Simulation summary

Within PET-OMAD-S (machine-learned potential), Zr substituting for Ti in TiS [P63/mmc] (1 in 18) is found to have an energy of substitution of 0.0 eV.
Within HSE, Pb substituting for In (site 1 of 2) in ScIn4GaN6 [P3] (1 in 12) (remark: doubtful: it includes the strain energy of another functional's geometry) is found to have an energy of substitution of 2.5 eV.
Within HSE, a substitutional Pt impurity at the Cu site in 3R beta-CuCNS [R3m, no. 160] (1/8 substitution) (remark: doubtful: the run may have ended in a false, metastable or unconverged electronic or spin state) is found to have an energy of substitution of 2.3 eV.
A substitutional Pb impurity at the Mg site in magnesium acetylide (MgC$_{2}$) [P4$_{2}$/mnm, no. 136] (1/16 substitution) was studied in LDA (remark: doubtful: it includes the strain energy of another functional's geometry), where its energy of substitution equals 4.1 eV.
Cs substituting for Tl (4-fold site) in Tl4ZrS4 [C2/m] (1 in 12) was studied in optPBE-vdW (remark: doubtful: it includes the strain energy of another functional's geometry), where its energy of substitution equals -1.3 eV.
Within vdW-DF3-opt2, a substitutional As impurity at the Te site in HfTaSe$_{3}$Te [P3m1, no. 156] (1/4 substitution) (remark: doubtful: it includes the strain energy of another functional's geometry) is found to have an energy of substitution of 0.3 eV.
Within r²SCAN, W substituting for Cu in SrCuO2 [Cmcm] (1 in 8) is found to have an energy of substitution of -1.0 eV.
A substitutional Zn impurity at the Mg site in Mg$_{2}$CuAlSe$_{4}$ [I$\bar{4}$2m, no. 121] (1/8 substitution) was studied in LDA (remark: doubtful: it includes the strain energy of another functional's geometry), where its energy of substitution equals 1.1 eV.
Within GGA-PBEsol, Zr substituting for Al (6-fold site) in Cu2Al3 [P-3m1] (1 in 27) (remark: doubtful) is found to have an energy of substitution of 1.0 eV.
Within PET-OMAD-S (machine-learned potential), a substitutional Cd impurity at the Ti site in L12 titanium trialuminide [Pm$\bar{3}$m, no. 221] (1/8 substitution) is found to have an energy of substitution of 2.2 eV.
Within MACE-MPA-0 (machine-learned potential), a substitutional Se impurity at the S site in MgHgZn$_{2}$S$_{4}$ [I$\bar{4}$2m, no. 121] (1/16 substitution) is found to have an energy of substitution of 0.2 eV.
A substitutional Hg impurity at the In site in Mg$_{2}$InPN$_{4}$ [Pmn2$_{1}$, no. 31] (1/8 substitution) was studied in TM (remark: doubtful: it includes the strain energy of another functional's geometry), where its energy of substitution equals 3.1 eV.
A substitutional Sb impurity at the Sn site in Sr$_{2}$SnF$_{8}$ [C2/m, no. 12] (1/4 substitution) was studied in HSE (remark: doubtful: two programs disagree under PBEsol), where its energy of substitution equals 2.4 eV.
Within PET-OMat-S (machine-learned potential), a substitutional Cu impurity at the Co site in Co$_{2}$NiGa$_{3}$ [P4/mmm, no. 123] (1/8 substitution) is found to have an energy of substitution of 0.6 eV.
Ta substituting for V in Mg2VNi9 [P4/mmm] (1 in 4) was studied in r²SCAN, where its energy of substitution equals -0.4 eV.
A substitutional O impurity at the B site in Pt$_{3}$B [P6$_{3}$22, no. 182] (1/6 substitution) was studied in rSCAN (remark: doubtful: it includes the strain energy of another functional's geometry), where its energy of substitution equals 2.4 eV.
Within r2SCAN+rVV10, a substitutional Co impurity at the Ni site (site 4 of 4) in TiMoNi$_{4}$Si$_{9}$ [Cm, no. 8] (1/12 substitution) is found to have an energy of substitution of -0.4 eV.
A substitutional Al impurity at the Zn site in MgCdZn$_{2}$O$_{4}$ [Pmm2, no. 25] (1/8 substitution) was studied in SCAN+rVV10 (remark: doubtful: it includes the strain energy of another functional's geometry), where its energy of substitution equals -3.5 eV.
A substitutional Ca impurity at the Sc site in hexagonal delafossite ScCuO$_{2}$ (1/8 substitution) was studied in r²SCAN, where its energy of substitution equals 3.0 eV.
Within PET-MAD-S 1.6 (machine-learned potential), a substitutional Be impurity at the Pd site in palladium diselenide (PdSe$_{2}$) [Pbca, no. 61] (1/8 substitution) is found to have an energy of substitution of 0.3 eV.
Within MACE-MPA-0 (machine-learned potential), C substituting for N (site 2 of 6) in In2AlN3 [P3m1] (1 in 18) is found to have an energy of substitution of 1.9 eV.
A substitutional Pb impurity at the Sn site in Mg$_{4}$Au$_{2}$Sn [R$\bar{3}$m, no. 166] (1/4 substitution) was studied in LDA (remark: doubtful: it includes the strain energy of another functional's geometry), where its energy of substitution equals 0.3 eV.
A substitutional Pt impurity at the Pd site (4-fold site) in palladium silicide (Pd$_{2}$Si) [P31m, no. 157] (1/18 substitution) was studied in r²SCAN, where its energy of substitution equals -0.2 eV.